{"compound": "Fe2MnBa3O9", "space_group": "R3m", "method": "DFT (r2SCAN)", "unit-cell volume (hexagonal axes, 45 atoms) [Å³]": 587.7}
{"compound": "Ag2CdGeS2Se2", "space_group": "Fmm2", "method": "hybrid DFT (HSE06)", "unit-cell volume [Å³]": 796.3, "number of atoms in the cell": 32}
{"compound": "RbNCO", "space_group": "R3m", "method": "vdW-DF2", "unit-cell volume (hexagonal axes, Z = 3) [Å³]": 278.4}
{"compound": "AlGaAs2", "space_group": "R3m", "method": "DFT (r2SCAN)", "unit-cell volume (hexagonal axes) [Å³]": 547.7, "number of formula units Z": 6, "volume per atom [Å³]": 22.82}
{"compound": "Cs2In3", "space_group": "I4/mmm", "method": "DFT (r2SCAN)", "unit-cell volume (Z = 4) [Å³]": 814.6}
{"compound": "Sn2IrCo3Sc6", "space_group": "I4mm", "method": "SevenNet-0 (machine-learned potential)", "unit-cell volume [Å³]": 437.7, "number of atoms in the cell": 24, "volume per atom [Å³]": 18.24}
{"compound": "AgZr2", "space_group": "I4/mmm", "method": "LAK", "unit-cell volume (Z = 2) [Å³]": 136.1}
{"compound": "AuK2SbCl6", "space_group": "Fm-3m", "method": "DFT (r2SCAN)", "unit-cell volume (Z = 4) [Å³]": 1183}
{"compound": "Ir4Ge3", "space_group": "Pnma", "method": "DFT (r2SCAN)", "unit-cell volume (Z = 4) [Å³]": 439.9}
{"compound": "Mn2NbZr", "space_group": "P4/mmm", "method": "DFT (r2SCAN)", "unit-cell volume (Z = 1) [Å³]": 60.55}
{"compound": "Ag8TiSc", "space_group": "P4/m", "method": "WC", "unit-cell volume [Å³]": 168.4, "number of formula units Z": 1}
{"compound": "hcp Sc", "space_group": "P63/mmc", "method": "DFT (PBEsol)", "unit-cell volume [Å³]": 47.27, "number of atoms in the cell": 2, "volume per atom [Å³]": 23.64}